DFT results

- Sc6Pd3LiAg2 in Immm: PBEsol volume of the conventional unit cell 437.2 Å³, number of formula units Z 2, volume per atom 18.22 Å³
- ordered Zn₀.₅Hg₀.₅S in P3m1, no. 156: PET-OMat-S (machine-learned potential) volume of the conventional unit cell 93.68 Å³, number of atoms in the cell 4
- Cu₅FeF₈ in R-3m, no. 166: PBE+U volume of the conventional unit cell (hexagonal axes) 590.9 Å³, number of atoms in the cell 42, volume per atom 14.07 Å³
- 1T-tantalum(IV) selenide: r²SCAN+rVV10 volume of the conventional unit cell (Z = 1) 66.66 Å³
- PuSeF in P2₁/m, no. 11: r²SCAN volume of the conventional unit cell 146.6 Å³, number of formula units Z 2
- LiAlC in Fddd: r²SCAN volume of the conventional unit cell 495.8 Å³, number of atoms in the cell 48
- Zr in Fm-3m: r²SCAN volume of the conventional unit cell 93.32 Å³, number of atoms in the cell 4
- LiIn2NpCl6 in C2/m: r²SCAN+rVV10 volume of the conventional unit cell (20 atoms) 544.4 Å³
- VCoAs in P-62m, no. 189: r²SCAN volume of the conventional unit cell (Z = 3) 116.7 Å³, volume per atom 12.97 Å³
- LaZrSbO₆ in P312, no. 149: vdW-DF-C09 volume of the conventional unit cell 131.8 Å³, number of formula units Z 1
- NiSiSe3 in C2/m: r²SCAN+rVV10 volume of the conventional unit cell 454.6 Å³, number of formula units Z 4
- Cu₂SiSe₃ in Imm2, no. 44: r²SCAN volume of the conventional unit cell 248.9 Å³, number of atoms in the cell 12, volume per atom 20.74 Å³
- NaBiPb₂O₆ in P4mm, no. 99: PBE volume of the conventional unit cell 168.2 Å³, number of atoms in the cell 10
- Sr2La2CuTi3O12 in P4/mmm: r²SCAN+U volume of the conventional unit cell (20 atoms) 253.6 Å³, volume per atom 12.68 Å³
- LiMn₂FeO₄ in Ama2, no. 40: r²SCAN+U volume of the conventional unit cell 386.2 Å³, number of atoms in the cell 32
- KNaTeS₂ in Cmc2₁, no. 36: r²SCAN volume of the conventional unit cell 544.4 Å³, number of atoms in the cell 20